Computed values

Pt2SbTe (space group R3m) was studied in r2SCAN+rVV10, where its relaxation strain of the exfoliated layer equals 0.6 %, its bulk layer spacing d equals 6.62 Å and its shortest distance between atoms in adjacent layers equals 3.50 Å.